Computed values

Calculations on Zr4AuCu [Cmmm] with MACE-MPA-0 (machine-learned potential) yield a cell volume V (Z = 2) of 245.3 Å³ and a volume per atom of 20.44 Å³.
With PET-MAD-S 1.6 (machine-learned potential), we obtain for Al2Ru3B2 [Cmmm] a conventional cell volume of 155.8 Å³ and a number of formula units Z of 2.
Calculations on Pb4BeS5 [Immm] with PET-OMAD-S (machine-learned potential) yield a volume of the conventional unit cell (20 atoms) of 456.8 Å³ and a volume per atom of 22.84 Å³.
With PET-MAD-S 1.6 (machine-learned potential), we obtain for In2ZnNb3 [P4/mmm] a unit cell volume (Z = 1) of 110.4 Å³.
With HSE06, we obtain for Al4CuGdGe2 [R-3m] a unit cell volume (hexagonal axes) of 456.7 Å³, a number of atoms in the cell of 24 and a volume per atom of 19.03 Å³.
With PET-OMAD-S (machine-learned potential), we obtain for InH2Cl [P6/mmm] a volume of the unit cell (Z = 1) of 59.58 Å³.
With PBEsol, we obtain for Pd5TiZr2 [I4/mmm] a unit cell volume of 526.4 Å³, a number of atoms in the cell of 32 and a volume per atom of 16.45 Å³.
Calculations on Al2BaO4 [C2] with vdW-DF3-opt2 (remark: doubtful) yield a volume of the unit cell (28 atoms) of 421.1 Å³.
Calculations on C8H24N6NiO4 [P-1] with r²SCAN+rVV10 yield a unit cell volume (Z = 1) of 331.7 Å³.
Calculations on Y4Au3Zn [P4/mmm] with PBEsol yield a volume of the conventional unit cell (Z = 1) of 177.8 Å³ and a volume per atom of 22.22 Å³.
With optB88-vdW, we obtain for TaYO4 [P-4m2] a unit cell volume of 68.78 Å³ and a number of formula units Z of 1.
With r2SCAN, we obtain for Ba2In5Al3 [P-4m2] a volume of the conventional unit cell (10 atoms) of 275.1 Å³.
Calculations on Sr2Ac4O5S3 [R-3m] with r2SCAN yield a cell volume V (hexagonal axes, 42 atoms) of 930.3 Å³ and a volume per atom of 22.15 Å³.
Calculations on Ta4Si3Ge [Pmmm] with PBE yield a conventional cell volume of 129.1 Å³, a number of formula units Z of 1 and a volume per atom of 16.14 Å³.
With r2SCAN, we obtain for CoSi2 [I4_1/acd] a unit cell volume of 586.6 Å³ and a number of atoms in the cell of 48.
Calculations on Na2AsTe2 [P2_12_12_1] with r²SCAN+rVV10 yield a unit-cell volume of 1173 Å³ and a number of formula units Z of 8.